Simulation summary

NbAlMgO₅ (space group Pbcn) by the learned potential PET-MAD, at its own relaxed structure and not DFT's → MLIP-relaxed volume 10.48 Å^3/atom, MLIP formation energy (MLIP-relaxed structures) -3.078 eV per atom, energy relative to competing phases from a machine-learning potential at its own optimized geometries 31 meV/atom